Computed values

crystal  space group  theory  result
La3ThPa2N6  C2/m, No. 12  DFT (r2SCAN)  energy above hull (E_hull) 0.0 meV atom⁻¹; cohesive energy Ec 6.68 eV per atom; N(EF) 0.36 per eV per atom; Sommerfeld constant without mass enhancement 10.2 mJ/(mol K²); density 9.70 g/cm3; formation energy with SOC -1.755 eV per atom
Ni2CuAl4  R-3m, No. 166  DFT (r2SCAN)  energy above hull (E_hull) 49 meV atom⁻¹; cohesive energy Ec 4.43 eV per atom; N(EF) 0.33 per eV per atom; Sommerfeld constant without mass enhancement 5.46 mJ/(mol K²); density 5.15 g/cm3